## Co3Ni4Si4 [P3m1]
DFT (PBEsol) results
unit cell volume (Z = 1): 121.3 Å³
volume per atom: 11.02 Å³

## cubic MgLiN [F-43m]
DFT (LDA) results
unit cell volume (Z = 4): 117.9 Å³
volume per atom: 9.825 Å³